Simulation summary

1. Rh1.5V0.5O3 (R-3c, rhombohedral), configurationally random alloy: HSE06 computed electronic band gap 2.52 eV
2. orthorhombic MgIn2SnN4 (Pmm2, orthorhombic): HSE06 computed electronic band gap 0.91 eV